Calculations on triclinic H18 N6 S7 Sb4 Zn1 (P-1) with r2SCAN+rVV10 yield an E above hull of 0.0 meV per atom, a cohesive energy of the solid of 3.33 eV per atom, a mass per unit volume of 2.95 g/cm³ and a formation enthalpy with spin-orbit coupling of -0.402 eV per atom.